Calculated properties

We ran HSE06 on Ta5W (space group P4/mmm) and found that its lowest optical phonon at the zone centre (negative if imaginary) is 33.11 cm⁻¹. We ran HSE06+D3 on S3Zr (space group P21/m, No. 11) ([100] axis strained uniaxially by +1%) and found that its lowest optical phonon at the zone centre (negative if imaginary) is 77.51 cm⁻¹. We ran MACE-MPA-0 (machine-learned potential) on B2CTe (space group I-42d, No. 122) and found that its lowest optical phonon at the zone centre (negative if imaginary) is 172.8 cm⁻¹. When AgGaV2 (space group P4/mmm, No. 123) is calculated with MACE-MPA-0 (machine-learned potential), the lowest optical phonon at the zone centre (negative if imaginary) is 113.5 cm⁻¹. When F4N2V (space group P-1, No. 2) is calculated with LDA, the lowest optical phonon at the zone centre (negative if imaginary) is 47.55 cm⁻¹. When BrNaO6Ra2 (space group Fm-3m, No. 225) (lattice fixed to that of NaRa2O6I) is calculated with r²SCAN+D3(BJ), the lowest optical phonon at the zone centre (negative if imaginary) is 87.82 cm⁻¹ and the birefringence (extraordinary less ordinary index) is 0.000. We ran PET-OMAD-S (machine-learned potential) on AlAs3In5N3 (space group P3m1, No. 156) and found that its lowest optical phonon at the zone centre (negative if imaginary) is 26.90 cm⁻¹. When TaW4Nb (space group Cmm2) is calculated with PBEsol, the lowest optical phonon at the zone centre (negative if imaginary) is 60.39 cm⁻¹, the electron-phonon coupling constant λ is 0.264 and the electrons' mean free path at 300 K is 15.09 nm. When Al2CaZn4 (space group I4/mmm, No. 139) is calculated with PBEsol, the lowest optical phonon at the zone centre (negative if imaginary) is 88.69 cm⁻¹. When Al4P3As (space group P-4m2) is calculated with GFN1-xTB (tight binding), the lowest optical phonon at the zone centre (negative if imaginary) is 75.58 cm⁻¹. When Ge2SnTe2Ti (space group P4mm, No. 99) ([001] axis strained uniaxially by +1.2%) is calculated with HSE06, the lowest optical phonon at the zone centre (negative if imaginary) is 29.57 cm⁻¹. We ran r2SCAN on In2Al3As3P2 (space group R3m) (at 3 GPa) and found that its lowest optical phonon at the zone centre (negative if imaginary) is 41.77 cm⁻¹, its mean electronic relative permittivity is 8.598, its long-wavelength refractive index (mean over directions) is 2.932 and its birefringence (extraordinary less ordinary index) is 0.037. We ran PBEsol on CoFe2Pt6Zr3 (space group C2/m, No. 12) and found that its lowest optical phonon at the zone centre (negative if imaginary) is 81.63 cm⁻¹. We ran PBEsol on CoNb2 (space group I4/mcm, No. 140) (-3% isotropic strain within the (110) plane) and found that its lowest optical phonon at the zone centre (negative if imaginary) is 131.6 cm⁻¹. When Au3Cs3P2 (space group R-3m, No. 166) ([11-20] axis strained uniaxially by +1.5%) is calculated with r2SCAN, the lowest optical phonon at the zone centre (negative if imaginary) is 31.74 cm⁻¹. When O4Sn3Zn (space group Pmm2, No. 25) is calculated with r²SCAN+rVV10, the lowest optical phonon at the zone centre (negative if imaginary) is 71.82 cm⁻¹.